| crystal | space group | method | remark | calculated band gap [eV] |
|---|---|---|---|---|
| Sm₂Ir₃Ge₅ | Ibam, #72 | r²SCAN | 4f levels left out | 0.0 |